Task: estimate the HSE06 hybrid DFT result for tetragonal GaGeV8S16 (#115).
Answer: calculated band-gap energy 0.89 eV

Task: estimate the r2SCAN+U result for wurtzite MnO (#186).
Answer: average atomic basin volume of manganese from Bader analysis 11.9 Å^3 and average atomic basin volume of oxygen from Bader analysis 14.7 Å^3

Q: What does HSE06 hybrid DFT give for monoclinic Ca6Co3FeO12 (#5)?
A: The ε_inf is 4.53, the optical index n is 2.13, the birefringence is 0.327, the normal-incidence reflectivity from ε_∞ is 0.130 and the electronic polarizability volume is 31.8 Å³ per formula unit.

Task: estimate the r2SCAN+rVV10 result for SnTe(111) [Fm-3m] covered by Bi(0001) [R-3m] (remark: this method failed a lab check: work of separation).
Answer: work per unit area to separate the interface into two free surfaces 0.51 J m⁻²